According to r2SCAN+rVV10, Hf36.6O43.7N19.7 glass (remark: a learned potential made the glass) has a high-frequency dielectric constant ε∞ of 5.39 and a relative permittivity εr (static) of 23.3. According to r2SCAN+rVV10, In24Al16O60 glass (remark: a learned potential made the glass) has a high-frequency dielectric constant ε∞ of 3.75 and a relative permittivity εr (static) of 12.9. According to r2SCAN+rVV10, Ta25.1Al4.8O70.1 glass (remark: a learned potential made the glass) has a high-frequency dielectric constant ε∞ of 3.96 and a relative permittivity εr (static) of 16.9. According to r2SCAN+rVV10, Si24.4La11.2Al1.9O50.6N11.9 glass (remark: a learned potential made the glass) has a high-frequency dielectric constant ε∞ of 3.22 and a relative permittivity εr (static) of 12.5. According to r2SCAN+rVV10, amorphous Bi50La50 oxide (remark: a learned potential made the glass) has a high-frequency dielectric constant ε∞ of 4.59 and a relative permittivity εr (static) of 23.8. According to r2SCAN+rVV10, SnGeSiTe glass (atomic ratio Sn:Ge:Si:Te = 12:29:9:50) (remark: a learned potential made the glass) has a high-frequency dielectric constant ε∞ of 16.8 and a relative permittivity εr (static) of 33.5. According to r2SCAN+rVV10, amorphous Zr90Ge5Te5 oxide (remark: a learned potential made the glass) has a high-frequency dielectric constant ε∞ of 4.66 and a relative permittivity εr (static) of 23.2. According to r2SCAN+rVV10, Si20.5Al15.4O64.1 glass (remark: a learned potential made the glass) has a high-frequency dielectric constant ε∞ of 2.35 and a relative permittivity εr (static) of 5.40. According to r2SCAN+rVV10, Hf29.1La5.1O65.8 glass (remark: a learned potential made the glass) has a high-frequency dielectric constant ε∞ of 4.32 and a relative permittivity εr (static) of 20.6. According to r2SCAN+rVV10, amorphous Nb53La47 oxide (remark: a learned potential made the glass) has a high-frequency dielectric constant ε∞ of 4.36 and a relative permittivity εr (static) of 22.8. According to r2SCAN+rVV10, amorphous Si51B25Zn24 oxide (remark: a learned potential made the glass; the cells have voids) has a high-frequency dielectric constant ε∞ of 2.40 and a relative permittivity εr (static) of 5.25. According to r2SCAN+rVV10, SiCOH glass (atomic ratio Si:C:O:H = 44:19:7:30, mass density 2.209 g cm⁻³) (remark: a learned potential made the glass) has a high-frequency dielectric constant ε∞ of 6.66 and a relative permittivity εr (static) of 9.40. According to r2SCAN+rVV10, Al32.1Hf5.5Zr4.6O36.4N21.4 glass (remark: a learned potential made the glass) has a high-frequency dielectric constant ε∞ of 3.99 and a relative permittivity εr (static) of 12.6. According to r2SCAN+rVV10, SiN glass (mass density 2.854 g cm⁻³) (remark: a learned potential made the glass) has a high-frequency dielectric constant ε∞ of 6.12 and a relative permittivity εr (static) of 11.0. At the r2SCAN+rVV10 level, SiTeS glass (atomic ratio Si:Te:S = 46:31:23) (remark: a learned potential made the glass) shows a high-frequency dielectric constant ε∞ of 7.59 and a relative permittivity εr (static) of 9.84. At the r2SCAN+rVV10 level, SnGeSe glass (atomic ratio Sn:Ge:Se = 12:16:72) (remark: a learned potential made the glass) shows a high-frequency dielectric constant ε∞ of 6.78 and a relative permittivity εr (static) of 10.1. At the r2SCAN+rVV10 level, Sn23.1Ga9.7Zn3.2O64 glass (remark: a learned potential made the glass) shows a high-frequency dielectric constant ε∞ of 4.14 and a relative permittivity εr (static) of 15.1. According to r2SCAN+rVV10, Hf18.4Si8.3Al8O65.3 glass (remark: a learned potential made the glass) has a high-frequency dielectric constant ε∞ of 3.47 and a relative permittivity εr (static) of 12.1. According to r2SCAN+rVV10, In29.4Ga7.3Zn4.1O59.2 glass (remark: a learned potential made the glass) has a high-frequency dielectric constant ε∞ of 4.36 and a relative permittivity εr (static) of 15.2. At the r2SCAN+rVV10 level, Zn22.7Ga16.6Si4.4O56.3 glass (remark: a learned potential made the glass) shows a high-frequency dielectric constant ε∞ of 3.58 and a relative permittivity εr (static) of 11.3. According to r2SCAN+rVV10, amorphous In38Sn35Zn27 oxide (remark: a learned potential made the glass) has a high-frequency dielectric constant ε∞ of 4.42 and a relative permittivity εr (static) of 15.4. At the r2SCAN+rVV10 level, Si27.6Mg12.4O45N15 glass (remark: a learned potential made the glass) shows a high-frequency dielectric constant ε∞ of 2.85 and a relative permittivity εr (static) of 7.17. According to r2SCAN+rVV10, amorphous C48H27B25 at 2.213 g/cm³ (remark: a learned potential made the glass; the glass is under strong stress) has a high-frequency dielectric constant ε∞ of 9.38 and a relative permittivity εr (static) of 12.2. At the r2SCAN+rVV10 level, SiSe glass (atomic ratio Si:Se = 44:56) (remark: a learned potential made the glass) shows a high-frequency dielectric constant ε∞ of 5.68 and a relative permittivity εr (static) of 7.37. According to r2SCAN+rVV10, InGeTe glass (atomic ratio In:Ge:Te = 15:23:62) (remark: a learned potential made the glass) has a high-frequency dielectric constant ε∞ of 14.8 and a relative permittivity εr (static) of 28.5. According to r2SCAN+rVV10, Si19.5B7.7P6.4O66.4 glass (remark: a learned potential made the glass) has a high-frequency dielectric constant ε∞ of 2.16 and a relative permittivity εr (static) of 3.89. At the r2SCAN+rVV10 level, amorphous In43Sn32Al25 oxide (remark: a learned potential made the glass) shows a high-frequency dielectric constant ε∞ of 4.00 and a relative permittivity εr (static) of 15.7.